DFT results

compound & symmetry & case & experiment & method & remark & result \\
\hline
Ir2AgAuSn8 & I4/mmm & +4.5% shear strain between [001] and [100] & - & DFT (r2SCAN) & without LO-TO splitting & highest phonon wavenumber at q = 0 (without LO–TO splitting) 169 cm^-1 \\
Nb(S2)(P2S6) & Cmce & holes & - & HSE06 + SOC & The holes are so heavy that they may hop rather than move in bands, which the calculation assumes & maximum PF/τ at 300 K 2.0 ×10¹⁰ W/(m K² s); maximum PF/τ at 600 K 1.2 ×10¹⁰ W/(m K² s); maximum PF/τ at 900 K 0.80 ×10¹⁰ W/(m K² s) \\
inverse spinel nickel(II) aluminate & P4$_{1}$22 & plane: (0 0 1), along: 1 0 0 & - & DFT (r2SCAN) & - & (001)[100] ideal shear strength 29.2 GPa; shear strain at peak stress 25 % \\
Fe$_{5}$V$_{2}$ & I4/mmm & - & - & DFT (r2SCAN) & - & ρλ figure of merit along the worst transport axis 133 ×10⁻¹⁶ Ω m² \\
AlNiRuZr & F$\bar{4}$3m & - & - & DFT (PBEsol) & - & electronic DOS in a window of about ±0.2 eV centered on the Fermi energy 0.681 states/eV per atom; Fermi velocity averaged over the Fermi surface 3.796 10⁵ m/s; Hill-averaged shear modulus G$_{H}$ 47.83 GPa; E$_{Hill}$ 132.1 GPa; single-crystal elastic constant C11 213.3 GPa; single-crystal elastic constant C12 170.5 GPa \\
Ba$_{2}$CoGa & R3m & - & - & BEEF-vdW & - & calculated band gap E$_{g}$ 0.00 eV \\
SrPaO2N & I4/mcm & - & - & hybrid DFT (HSE06) & - & calculated band gap E$_{g}$ 3.49 eV \\
Ti3Pt4Sb4 & I-42m & - & - & r²SCAN + SOC & The undoped crystal's own electrons and holes change the coefficient by 10 μV/K or more up to 10¹⁹ per cm³ at 900 K, and the second set's often at heavier doping and lower temperature too. Those values hang on the gap, and on giving electrons and holes the same relaxation time. HSE06 gives these bands a gap of 1.37 eV & intrinsic electron or hole concentration at 600 K 4.6e+16 cm⁻³; intrinsic electron or hole concentration at 900 K 1.9e+18 cm⁻³ \\
InTiVBr6 & C2 & - & - & r²SCAN+U+rVV10 shifted to the HSE06 gap & - & static refractive index n(0) 2.10; clamped-ion dielectric permittivity ε(∞) 4.42; index of refraction at 589 nm 2.47; double refraction at long wavelengths 0.037; birefringence Δn at 589 nm 0.081; direct optical absorption onset E$_{onset}$ at 1 μm⁻¹ 2.00 eV \\
C$_{2}$RhSr & P4$_{1}$ & - & - & DFT (r2SCAN) & - & DOS at E$_{F}$ 0.32 per eV per atom \\
GePd$_{5}$ & C2/m & - & - & DFT (r2SCAN) & - & shear modulus G 39.5 GPa; E-modulus 110 GPa; Poisson coefficient 0.39; ρ 11.2 g/cc; inverse volume compressibility 171 GPa; universal elastic anisotropy index 4.3 \\
Ca$_{3}$MnN$_{3}$ & Cmcm & - & - & PBEsol+DMFT & not the ground state & maximum dynamically screened moment of a d shell in the paramagnetic state 1.994 μ_B; largest instantaneous d-shell moment m$_{inst}$ 2.446 μ_B \\
Ca6HfO8 & Fm-3m & Li on Ca's site & - & r²SCAN with HSE06 band edges & further charges may be stable & PL FWHM (300 K, electron capture, initial charge 0) 0.66 eV \\
AlSiCN & Pmm2 & - & - & r²SCAN+rVV10 & - & ρ 3.24 g/cc; decomposition energy (negative if stable) 192 meV/atom; cohesion energy 6.08 eV/atom \\
Ga$_{2}$Rh$_{4}$ScZn & P4/mmm & - & - & DFT (r2SCAN) & - & Im ε$_{inter}$ at ħω = 0.5 eV 26; Im ε$_{inter}$ at ħω = 0.75 eV 23; Im ε$_{inter}$ at ħω = 1 eV 25; Im ε$_{inter}$ at ħω = 1.25 eV 24; Im ε$_{inter}$ at ħω = 1.5 eV 22; Im ε$_{inter}$ at ħω = 2 eV 18 \\
Bi$_{2}$Fe$_{4}$O$_{9}$ & Pbam & r2SCAN+U relaxed structure & optical gap 2.13 eV (mullite-type, powder, direct transition, calcined above 873 K, diffuse reflectance) & CAM-B3LYP & - & calculated band gap E$_{g}$ 6.67 eV \\
CaO$_{6}$TeZr & P$\bar{3}$1c & negative charge carriers (e⁻) & - & r²SCAN + SOC & - & 900 K Seebeck coefficient when doped to 1e+18 carriers per cubic centimeter -695 uV/K; 900 K Seebeck coefficient when doped to 1e+19 carriers per cubic centimeter -497 uV/K; 900 K Seebeck coefficient when doped to 1e+20 carriers per cubic centimeter -300 uV/K; 900 K Seebeck coefficient when doped to 1e+21 carriers per cubic centimeter -109 uV/K \\
Hf$_{2}$MgRb$_{2}$Se$_{6}$ & C2/m & - & - & r²SCAN+rVV10 & - & average Bader volume per Rb atom 28.3 Å3; average Bader volume per Mg atom 6.1 Å3; average Bader volume per Hf atom 13.2 Å3; average Bader volume per Se atom 35.9 Å3 \\
MnP-type cobalt monophosphide & - & - & - & hybrid DFT (HSE06) & - & size of the largest magnetic moment inside any cobalt atomic sphere 0.42 μ_B \\
As$_{2}$CaP(100) surface & P$\bar{1}$ & - & - & DFT (r2SCAN) & - & surface ionization energy 3.44 eV \\
InTe$_{2}$Zr & R3m & - & - & r²SCAN+rVV10 & - & plasma frequency ω$_{p}$ 3.10 eV; root-mean-square Fermi velocity 4.23 ×10⁵ m/s; figure of merit ρ$_{0λ}$ 23.7 ×10⁻¹⁶ Ω m²; lowest plasma frequency ω$_{p}$ 2.19 eV; maximum Drude plasma frequency 3.46 eV; ρλ along the most favorable axis 19.4 ×10⁻¹⁶ Ω m² \\
MgCuAs & P4/nmm & interstitial Cu & - & r²SCAN with HSE06 band edges & - & (+/0) level relative to the valence band maximum 0.22 eV; (+/0) level's depth below the conduction band minimum 0.01 eV \\
Mg$_{2}$PtSi$_{2}$ & P4/mbm & - & - & DFT (r2SCAN) & - & average Bader volume per Mg atom 6.1 Å3; average Bader volume per Pt atom 28.9 Å3; average Bader volume per Si atom 21.2 Å3 \\
Mn$_{4}$P$_{3}$Zr$_{2}$ & Amm2 & double counting: fixed, bands: r2scan, kelvin: 600 & - & r²SCAN+DMFT at 600 K with a fixed double counting & - & relative DMFT spectral weight of the magnetic ions at the poorer gap edge (taken as 0 for no gap or a gap set by a wide band) 0.00 % \\